Computed values

DFT (r2SCAN) gives Sc₃Ti₂Zn₃ [Immm] a formation energy relative to the convex hull of 60 meV/atom, a cohesive energy of 3.48 eV per atom, a total DOS at the Fermi energy of 0.83 per eV per atom, a γ_bare of 15.68 mJ/(mol K²) and a calculated density of 4.84 g/cm³.